DFT results

r2SCAN predicts that the (100) surface of Mg4P6ON12 (I-43m) (ending in half a plane of P over Mg2N4) has a theoretical gap at face of 0.82 eV. PBEsol+DMFT predicts that IrCo4NiGa2 (R-3m) has a largest lasting moment of a d shell in the paramagnet of 0.905 μB, a largest instantaneous moment of a d shell of 1.598 μB and a mass enhancement of the quasiparticles of 2.365. r2SCAN predicts that Zn<sub>4</sub>Hg<sub>3</sub>S<sub>6</sub>Se (R3m, rhombohedral) (under 1 GPa pressure) has a lattice constant a of 3.943 Å, a lattice constant c of 69.38 Å, a density of 6.051 g/cm³, a mean distance to the nearest neighbour of 2.383 Å and a mean distance from the Zn site to its 4 nearest neighbours of 2.365 Å. LAK gives ordered Be<sub>2</sub>MgSe<sub>0.5</sub>Te<sub>2.5</sub> (Cm, monoclinic) (remark: doubtful) a hole mass (harmonic mean over directions) of 0.404 m_e. MACE-MPA-0 (machine-learned potential) predicts that BeZnSeTe (R3m, rhombohedral) has a volume of 23.3 Å³ per atom. HSE06 predicts that the (100) surface of SrSi<sub>7</sub>N<sub>10</sub> (Pc, monoclinic) (top layer a half layer of Sr, then N, from the bulk band edges) has a surface ionization energy of 6.21 eV. PET-MAD-S 1.6 (machine-learned potential) predicts that Ga4BP5 (I-4m2) (remark: without LO-TO splitting) has a highest zone-center phonon of 649 cm⁻¹. PBEsol predicts that LiTiRhSn (F-43m, cubic) has a Poisson's ratio (Hill average) of 0.295, a longitudinal speed of sound in a polycrystal of 5.501 km/s, a transverse speed of sound in a polycrystal of 2.969 km/s and an elastic Debye temperature of 399.5 K. r2SCAN gives BaPbScNbO6 (R3) a volume of 13.8 Å³ per atom. r2SCAN+rVV10 gives Fm-3m Co2FeAl(100) on I4mm BaSrTi2O6(110) [perovskite (100)] (remark: this method failed a lab check: work of separation) a work of separation of 3.04 J/m². r2SCAN+rVV10 gives ordered AuBr<sub>0.75</sub>Cl<sub>0.25</sub> (Cmm2, orthorhombic) a nearest neighbours (Au–Cl) of 2.36 Å and a nearest neighbours (Au–Br) of 2.46 Å. PBEsol gives Fe<sub>7</sub>Pt (Cmmm, orthorhombic) (under biaxial strain of +1% in the (010) plane) a magnetic moment of 2.09 μB per atom.